First-principles data

Task: estimate the r²SCAN result for BaAl(BO3)F2 in No. 176.
Answer: mean on site force constant (Ba) 88 N/m, mean on site force constant (Al) 410 N/m, mean on site force constant (B) 650 N/m, mean on site force constant (O) 372 N/m and mean on site force constant (F) 109 N/m